Calculated properties

1. film of Au(110) on BaZnF4(010): r²SCAN+rVV10 minimum atom–atom distance between film and substrate 2.46 Å, potential step due to the interface dipole 0.945 eV
2. In1 K1 P2 Zn1 (space group No. 12): r²SCAN+rVV10 hull distance 61 meV atom⁻¹, E_coh per atom 2.90 eV/atom, volumetric mass density 3.69 g cm⁻³
3. O6 Sb1 Sc1 Ti1 (space group No. 163), point defect Ti_Sb: r²SCAN with HSE06 band edges E_ZPL (electron capture, initial charge 0) 3.58 eV, structural relaxation energy after a defect of charge 0 captures an electron 1.17 eV, mean phonon energy ħω for electron capture at q = 0 58 meV, lower bound on the Huang–Rhys factor S for electron capture in charge state 0 20.1, classical barrier for nonradiative electron capture in the 0 charge state 1.25 eV, emission peak energy for radiative electron capture in charge state 0 2.41 eV
4. Na2SrPuF8 (space group I-4m2): HSE06 hybrid DFT calculated E_gap 3.91 eV
5. Sr3Pd8Cu (space group R3m): r2SCAN meta-GGA DOS at the Fermi level 0.51 per eV per atom
6. In1 Te1 (space group No. 166), conduction-band electrons: HSE06 + SOC (S²σ/τ)_max at T = 300 K 8.4 ×10¹⁰ W/(m K² s), (S²σ/τ)_max at T = 600 K 23 ×10¹⁰ W/(m K² s), (S²σ/τ)_max at T = 900 K 40 ×10¹⁰ W/(m K² s)
7. Ag3 Ge3 P6 Sn2 (space group No. 217), (1 0 0) slab: r2SCAN meta-GGA (remark: may be polar) γ_surf 0.82 J m⁻²
8. La1 P2 Pt7 Sb2 (space group No. 139): r2SCAN meta-GGA ε_2^inter(3 eV) 14, ε_2^inter(5 eV) 6.9